Task: estimate the r²SCAN result for Ca3SrN6 [C2/m, No. 12].
Answer: cell volume 628.0 Å³ and number of atoms in the cell 40